When BaVNiP2 [I-4m2] (+0.8% biaxial strain parallel to (110)) is calculated with DFT (PBEsol), the lowest optical phonon frequency at Γ (imaginary shown as negative) is 84.81 cm-1.